We ran r2SCAN on Ir2 Rh1 Si2 [P-3m1, No. 164] and found that its reflectance (450 nm) is 46 %, its reflectance (550 nm) is 49 %, its reflectance (633 nm) is 48 % and its reflectance (650 nm) is 48 %.